DFT results

Q: What does PBEsol+DMFT give for vanadium(II) oxide (VO) (P4/nmm, no. 129)?
A: The electronic heat capacity coefficient γ is 5.908 mJ/(mol K²).

Task: estimate the PBEsol+DMFT result for AuAgPd2In (Cm).
Answer: electronic heat capacity coefficient γ 3.770 mJ/(mol K²)

Task: estimate the r2SCAN meta-GGA result for Fe₂Ni₇ (P6̄2m, no. 189).
Answer: energy above hull 110 meV/atom, cohesive energy 4.66 eV/atom, states at Fermi level 0.80 per eV per atom, unenhanced Sommerfeld coefficient 16.83 mJ/(mol K²) and density 8.88 g/cm³

Task: estimate the PET-MAD, harmonic, on a structure that the potential relaxed and DFT didn't result for Rh2PdSi3 (Pnma).
Answer: ratio of the lowest phonon gap's upper edge to its lower (1 if there is no gap) by a learned potential 1.04, zero-point energy by a learned potential 43.1 meV per atom and vibrational entropy at 298 K by a learned potential 158.4 J/(mol K)

Q: What does r2SCAN meta-GGA give for Ni₅Al₃ (Cmmm, no. 65)?
A: The isochoric heat capacity (50 K) is 24.0 J/(mol K), the isochoric heat capacity (100 K) is 87.2 J/(mol K), the isochoric heat capacity (200 K) is 154.4 J/(mol K), the isochoric heat capacity (298 K) is 176.8 J/(mol K), the isochoric heat capacity (600 K) is 193.6 J/(mol K) and the isochoric heat capacity (1000 K) is 197.6 J/(mol K).

Task: estimate the r2SCAN meta-GGA result for SrAlO(BO₃) (Pccn, no. 56).
Answer: vibrational entropy (50 K) 9.1 J/(mol K), vibrational entropy (100 K) 32.9 J/(mol K), vibrational entropy (200 K) 80.5 J/(mol K), vibrational entropy (298 K) 121.1 J/(mol K), vibrational entropy (600 K) 213.5 J/(mol K) and vibrational entropy (1000 K) 294.0 J/(mol K)

Q: What does r2SCAN meta-GGA give for Sr₂AgAu₄Al₃ (P4̄m2, no. 115)?
A: The energy above hull is 45 meV/atom, the cohesive energy is 3.70 eV/atom, the states at Fermi level is 0.42 per eV per atom, the unenhanced Sommerfeld coefficient is 9.9 mJ/(mol K²), the density is 8.78 g/cm³ and the formation energy with spin-orbit coupling is -0.625 eV/atom.

Task: estimate the PBEsol+DMFT result for elemental manganese (Mn) (R3̄m, no. 166).
Answer: electronic heat capacity coefficient γ 5.157 mJ/(mol K²)
Experimentally, Mn (cubic) has a Sommerfeld coefficient of 14 mJ/(mol K²).